Task: estimate the r²SCAN+DMFT at 600 K with a fixed double counting result for Fe3Al2B2 [No. 65].
Answer: magnetic ions' share of the states at the poorer edge of the gap by DMFT, taken as 0 if there is no gap or a wide band sets it 0.00 % and electronic heat capacity coefficient by DMFT 31.5 mJ/(mol K²)

Q: What does DFT (r2SCAN) give for CuAu3Zn6 [P21/m]?
A: The energy above hull is 20 meV/atom, the cohesive energy is 2.47 eV/atom, the states at Fermi level is 0.23 per eV per atom, the unenhanced Sommerfeld coefficient is 5.5 mJ/(mol K²), the density is 11.79 g/cm³ and the formation energy with spin-orbit coupling is -0.178 eV/atom.

Q: What does DFT (r2SCAN) give for Y6Pt2S [P21/c]?
A: The energy above hull is 34 meV/atom, the cohesive energy is 5.48 eV/atom, the states at Fermi level is 0.82 per eV per atom, the unenhanced Sommerfeld coefficient is 17.46 mJ/(mol K²), the density is 6.68 g/cm³ and the formation energy with spin-orbit coupling is -1.136 eV/atom.

Task: estimate the r²SCAN+rVV10 result for Ba4PoSeI2 [No. 10].
Answer: energy above hull 12 meV/atom, cohesive energy 3.98 eV/atom, states at Fermi level 0.48 per eV per atom, unenhanced Sommerfeld coefficient 9.04 mJ/(mol K²), density 5.50 g/cm³ and formation energy with spin-orbit coupling -1.833 eV/atom

Q: What does DFT (r2SCAN) give for Sc2Rh5InGe2 [P4/mbm]?
A: The energy above hull is 61 meV/atom, the cohesive energy is 5.36 eV/atom, the states at Fermi level is 0.32 per eV per atom, the unenhanced Sommerfeld coefficient is 7.4 mJ/(mol K²) and the density is 8.91 g/cm³.

Task: estimate the PBEsol+DMFT result for VAu [No. 123] (+3% uniaxial deformation along [001]).
Answer: electronic heat capacity coefficient γ 9.860 mJ/(mol K²)

Task: estimate the DFT (r2SCAN) result for MgZn2O3 [No. 9].
Answer: vibrational entropy (50 K) 7.8 J/(mol K), vibrational entropy (100 K) 29.4 J/(mol K), vibrational entropy (200 K) 75.6 J/(mol K), vibrational entropy (298 K) 117.6 J/(mol K), vibrational entropy (600 K) 207.6 J/(mol K) and vibrational entropy (1000 K) 280.8 J/(mol K)

Q: What does r²SCAN+rVV10 give for Ba2AgZrTe5 [No. 36]?
A: The energy above hull is 67 meV/atom, the cohesive energy is 4.16 eV/atom, the states at Fermi level is 0.42 per eV per atom, the unenhanced Sommerfeld coefficient is 8.91 mJ/(mol K²), the density is 6.14 g/cm³ and the formation energy with spin-orbit coupling is -1.258 eV/atom.

Q: What does DFT (r2SCAN) give for Y2Rh3CuSi4 [P-4m2]?
A: The energy above hull is 104 meV/atom, the cohesive energy is 5.66 eV/atom, the states at Fermi level is 0.51 per eV per atom, the unenhanced Sommerfeld coefficient is 12.1 mJ/(mol K²) and the density is 6.73 g/cm³.

Task: estimate the PBEsol+DMFT result for Ba2NiAg3Si2 [No. 156] (external pressure of 6 GPa).
Answer: electronic heat capacity coefficient γ 8.544 mJ/(mol K²)

Q: What does PBEsol+DMFT give for V2Pt3Zn [P4/mmm] (-1.5% uniaxial strain along [001])?
A: The electronic heat capacity coefficient γ is 12.036 mJ/(mol K²).

Q: What does DFT (r2SCAN) give for Pt12AgGa3 [P4/mmm]?
A: The energy above hull is 43 meV/atom, the cohesive energy is 5.30 eV/atom, the states at Fermi level is 0.90 per eV per atom, the unenhanced Sommerfeld coefficient is 33.8 mJ/(mol K²), the density is 18.25 g/cm³ and the formation energy with spin-orbit coupling is -0.300 eV/atom.